- BeCu$_{2}$SnTe$_{4}$ in I-42m, tetragonal: optB86b-vdW calculated band gap E$_{g}$ 0.00 eV
- BaF$_{12}$Fr$_{2}$Zn$_{3}$ in R-3m, rhombohedral: DFT (r2SCAN) net magnetic moment μ 0.11 μ_B/atom